First-principles data

We ran BEEF-vdW on BaIrGa2 [R-3m] (remark: doubtful: it includes the strain energy of another functional's geometry) and found that its energy relative to the Cmcm structure is 22.40 meV/atom.